DFT results

compound, symmetry, system, theory, remark, magnetization M [μ_B/atom], experiment
Cr23C6-type Co20Al3B6, -, -, r²SCAN, -, 0.8, "saturation moment per atom = 0.462 μB (tau (Cr23C6 type), per Co atom, extrapolated to 0 K and infinite field)"
orthorhombic Mg1 S6 Sc2 Ta1, "Imma, orthorhombic", -, r²SCAN, -, 0.0, -
rhombohedral Cd2 Np1 O6 Pb1, "R3, rhombohedral", -, r²SCAN+U, -, 0.0, -
tetragonal Cl1 Co1 I1 O2 Sr2, "I4mm, tetragonal", -, OFR2, -, 0.4, -
CrRh2O6, P42/mnm, -, r²SCAN, -, 0.0, -
MgMn2HgTe4, Pm, -, BLYP, not the ground state, 1.2, -
orthorhombic Fe1 Pd4 V1, "Pmmm, orthorhombic", -, r²SCAN, -, 0.4, -
Ag2MnSeO6, R3, spins parallel, HSE, -, 0.3, -